compound	space group	method	result
Sc3AlInN5	Imm2	GGA-PBEsol	cell volume V 218.2 Å³; number of formula units Z 2; volume per atom 10.91 Å³
LaCu2AsP	I4mm	rev-vdW-DF2	cell volume V (Z = 2) 181.4 Å³
Ti$_2$Si$_3$C$_3$Sn$_2$	#156	GGA-PBEsol	unit-cell volume (10 atoms) 151.7 Å³
Rb2CsKAg4S4	C2/m	GGA-PBEsol	unit-cell volume 631.1 Å³; number of atoms in the cell 24